| Compound | Space group | System | Functional | Remark | Result |
|---|---|---|---|---|---|
| SrYCuSe3 | Cmcm | - | r²SCAN | - | E above hull 0.0 meV/atom; E_coh 4.70 eV/atom; ρ 5.39 g/cm^3 |
| CaInP | P4/nmm | - | r²SCAN+rVV10 | metallic, and in good metals electrons carry most of the heat | ratio of bulk modulus to shear modulus 1.60; speed of longitudinal sound waves 4.60 km/s; transverse elastic wave velocity vt 2.68 km/s; vm 2.98 km/s; Debye temperature 301 K; glass limit of κ_lat 0.64 W/(m·K) |
| IrTe6I3 | R-3c | - | r²SCAN+rVV10 | without LO-TO splitting | highest phonon wavenumber at q = 0 (without LO–TO splitting) 174 cm^-1 |
| ordered Ta2Ge0.5Si0.5 | P4/mcc | - | r²SCAN | - | lightness (L*) 77; a* coordinate in CIELAB color space -1; color parameter b* 0.00; metric chroma C*ab 1 |
| Ag4AuZn4 | I4/mmm | - | r²SCAN | - | bulk modulus B0 110 GPa |
| Ag2WSe4 | I-42m | - | r²SCAN+rVV10 and r²SCAN | - | maximum thickness-shear electromechanical coupling coefficient k² 0.4 %; maximum e31,f of a clamped film 0.06 C/m²; maximum piezoelectric energy-harvesting figure of merit (FOM) 0.06 GPa |
| AgInOS | P2_1/c | - | GGA-PBEsol | - | calculated energy gap 0.22 eV |
| Ga2TeS4 | I4/m | T = 300 K | r²SCAN+rVV10 | - | heat-carrier mean free path (median) 69 nm; median velocity of the phonons responsible for heat conduction 2.3 km/s; median τ of heat-carrying phonons 26 ps |
| ordered Hg0.2Mg0.8S | I-4m2 | - | PET-MAD-S 1.6+D3(BJ) (machine-learned potential) | without LO-TO splitting | highest phonon wavenumber at q = 0 (without LO–TO splitting) 408 cm^-1 |
| La2Ag3Au4 | Fmmm | - | r²SCAN | - | plasma frequency ωp 3.90 eV; rms Fermi velocity ⟨v_F²⟩^(1/2) 4.79 ×10⁵ m/s; ρλ 17.2 ×10⁻¹⁶ Ω m²; minimum plasma energy ħω_p 3.67 eV; max. plasma freq. 4.02 eV; resistivity × MFP along the best axis 16.6 ×10⁻¹⁶ Ω m² |
| Ba4SrTe5 | I4/mmm | - | r²SCAN shifted to the HSE06 gap+SOC | - | RI (long-wavelength limit) 2.33; high-frequency dielectric constant 5.43; refractive index at 589 nm 2.56; static electronic birefringence 0.000; birefringence at 589 nm 0.002; direct-transition absorption onset at α = 1 × 10⁴ cm⁻¹ 2.42 eV |
| MoCo3Ga2 | P4/mmm | - | r²SCAN | - | Neel temperature 289 K; mean-field transition temperature TMF 424 K |